compound; space group; case; method; remark; result
LaPtZn; P-6m2; -; WC; -; "N(E) within ~0.2 eV of EF 0.647 states/eV per atom; avg. Fermi velocity vF 4.639 10⁵ m/s"
TiPtAu; I4mm; (110) face, 4.7 Å thick film; r²SCAN+SOC; -; N(E) within ~0.2 eV of EF 0.759 states/eV per atom
Ga3Al2AsSb4; R3m; under uniaxial strain of -1.6% in the [0001] direction; LDA; -; N(E) within ~0.2 eV of EF 0.049 states/eV per atom
Pd5PbAs; P4/mmm; -2.4% biaxial strain in the (001) plane; r²SCAN; doubtful; "N(E) within ~0.2 eV of EF 0.329 states/eV per atom; total energy per atom referenced to zero strain 12.47 meV atom⁻¹"
Ta4Mo3; R-3m; -; PBEsol; -; N(E) within ~0.2 eV of EF 0.703 states/eV per atom
CrB-type TaB; -; -; r²SCAN; -; "N(E) within ~0.2 eV of EF 0.202 states/eV per atom; avg. Fermi velocity vF 6.761 10⁵ m/s; direction-averaged Drude plasma frequency 5.130 eV; orientationally averaged ρλ figure of merit 14.50 10⁻¹⁶ Ω m²"
NiCoPd3Al; P-6m2; with the lattice vectors of NiAuPd3Al; PBEsol; -; "N(E) within ~0.2 eV of EF 1.177 states/eV per atom; near-EF spin polarization -67.82 %; largest single-site spin moment (m_max) 2.036 μ_B"
TaW3; Immm; (010) face, 4.5 Å thick film; HSE06; -; N(E) within ~0.2 eV of EF 0.841 states/eV per atom
Sr2Ag2Al; Immm; -; HSE06; -; "N(E) within ~0.2 eV of EF 0.432 states/eV per atom; modulus of rigidity (Hill average) 15.87 GPa; Hill Young's modulus EH 41.66 GPa; Poisson's ratio νH in the Hill approximation 0.312; polycrystalline P-wave velocity 3.418 km s⁻¹; speed of sound (shear waves, polycrystal) 1.785 km s⁻¹"
In3AlN3P; P3m1; -; SOGGA; -; N(E) within ~0.2 eV of EF 0.114 states/eV per atom
Ba5AuZn4; P4/mmm; under uniaxial strain of -0.75% in the [100] direction; AM05; -; N(E) within ~0.2 eV of EF 0.799 states/eV per atom
Ir3Rh; I4/mmm; -; LDA; -; "N(E) within ~0.2 eV of EF 1.021 states/eV per atom; avg. Fermi velocity vF 5.523 10⁵ m/s"
Fe3Zn; I4/mmm; -; r²SCAN; doubtful: it relaxed to a cell whose proportions differ from the given one's by over 8%; "N(E) within ~0.2 eV of EF 0.665 states/eV per atom; avg. Fermi velocity vF 3.918 10⁵ m/s; near-EF spin polarization -60.92 %; largest single-site spin moment (m_max) 2.777 μ_B; ΔE (vs. Fm-3m phase) -3.52 meV atom⁻¹"
VNi2Si3; P-4m2; -; r²SCAN+rVV10; -; N(E) within ~0.2 eV of EF 0.639 states/eV per atom
TiRu2IrAl2; Cmmm; -; optPBE-vdW; -; "N(E) within ~0.2 eV of EF 0.399 states/eV per atom; modulus of rigidity (Hill average) 110.0 GPa; Hill Young's modulus EH 281.3 GPa; Poisson's ratio νH in the Hill approximation 0.279; polycrystalline P-wave velocity 6.067 km s⁻¹; speed of sound (shear waves, polycrystal) 3.357 km s⁻¹"
Ba6ZnAu; I4/mmm; -; r²SCAN; -; N(E) within ~0.2 eV of EF 1.080 states/eV per atom
LuScZnIn; I4/mmm; -; optB88-vdW; -; N(E) within ~0.2 eV of EF 0.738 states/eV per atom
BaPt3Cu2; P6/mmm; -; AM05; -; N(E) within ~0.2 eV of EF 0.498 states/eV per atom
NdPd2Sn2; I4/mmm; under uniaxial strain of -3% in the [100] direction; HSEsol; doubtful; "N(E) within ~0.2 eV of EF 0.456 states/eV per atom; near-EF spin polarization -4.91 %"
Zr2WS2Se4; P3m1; -; r²SCAN+rVV10; -; N(E) within ~0.2 eV of EF 0.230 states/eV per atom
ZnIr2Sn2; P-3m1; -; r²SCAN; -; "N(E) within ~0.2 eV of EF 0.359 states/eV per atom; direction-averaged Drude plasma frequency 5.466 eV; basal-plane Drude plasma energy ħω_p 6.051 eV; ħω_p,c 4.048 eV; orientationally averaged ρλ figure of merit 12.78 10⁻¹⁶ Ω m²; ρλ perpendicular to the c-axis 10.40 10⁻¹⁶ Ω m²"
NbRu2Pt; P4/mmm; -; LAK; -; "N(E) within ~0.2 eV of EF 0.694 states/eV per atom; avg. Fermi velocity vF 4.976 10⁵ m/s"
Sc5SiS5; C2/m; (100) surface, 16.5 Å film; HSE06; -; N(E) within ~0.2 eV of EF 0.287 states/eV per atom
MnIr2Sn4; R-3m; -; LDA; not the ground state; "N(E) within ~0.2 eV of EF 0.791 states/eV per atom; near-EF spin polarization -35.20 %; largest single-site spin moment (m_max) 2.975 μ_B"
Ni2AgSn; F-43m; -; LDA (VWN); -; "N(E) within ~0.2 eV of EF 0.601 states/eV per atom; avg. Fermi velocity vF 5.870 10⁵ m/s"
BaIrNiCu; R3m; -; HSE06; -; "N(E) within ~0.2 eV of EF 0.268 states/eV per atom; avg. Fermi velocity vF 5.554 10⁵ m/s"
B33 NiTi; Cmcm; ε_biax = -1.5% in the (001) plane; TM; -; "N(E) within ~0.2 eV of EF 0.673 states/eV per atom; avg. Fermi velocity vF 2.103 10⁵ m/s"
1T-TaSe2; P-3m1; +2% uniaxial strain along [1-100]; PBEsol; -; "N(E) within ~0.2 eV of EF 0.554 states/eV per atom; avg. Fermi velocity vF 4.971 10⁵ m/s"
MgAu3B; Pm-3m; -; LDA; -; "N(E) within ~0.2 eV of EF 0.298 states/eV per atom; elastic tensor component C11 258.7 GPa; elastic tensor component C12 84.86 GPa; elastic tensor component C44 -6.85 GPa"
TiVWMn; F-43m; (110) surface, 8.5 Å film; r²SCAN; -; N(E) within ~0.2 eV of EF 1.208 states/eV per atom
Mg2Nb2Sc; I4/mmm; on the lattice of Mg2Hf2Sc; PBEsol; -; "N(E) within ~0.2 eV of EF 0.823 states/eV per atom; elastic tensor component C11 106.3 GPa; elastic tensor component C12 8.93 GPa; elastic tensor component C13 50.20 GPa; elastic tensor component C33 41.94 GPa; elastic tensor component C44 54.67 GPa"
Hf4CN3; P4/mmm; -; HISS; -; N(E) within ~0.2 eV of EF 0.217 states/eV per atom